Computed values

1. SnGe [#186]: AM05 volume of the conventional unit cell 115.6 Å³, number of formula units Z 2
2. GaAlP2 [#160]: GFN1-xTB (tight binding) volume of the conventional unit cell (hexagonal axes) 276.3 Å³, number of formula units Z 3
3. Zn2CdHgS3Se [#38]: r2SCAN-L volume of the conventional unit cell 375.7 Å³, number of atoms in the cell 16
4. C15 LaPt2 [Fd-3m]: r²SCAN volume of the conventional unit cell (24 atoms) 478.8 Å³
5. MgCdZn2O4 [#1]: GGA-PBEsol volume of the conventional unit cell 102.8 Å³, number of atoms in the cell 8
6. WSnS4 [#59]: r2SCAN+rVV10+SOC volume of the conventional unit cell 251.4 Å³, number of formula units Z 2, volume per atom 20.95 Å³
7. chalcopyrite ZnSnAs2: r²SCAN volume of the conventional unit cell (Z = 4) 404.7 Å³
8. SrAg4Ge2 [#65]: PET-OMat-S (machine-learned potential) volume of the conventional unit cell 293.7 Å³, number of formula units Z 2